Calculated properties

BiVWO6 (space group Pna21), temperature: 300 | Boltzmann equation in r²SCAN+U | mean relative phonon linewidth at 300 K (r2SCAN+U) 3.4 % | proportion of κ_lat due to intermode phonon tunnelling at 300 K (Boltzmann transport, r²SCAN+U) 31.09 %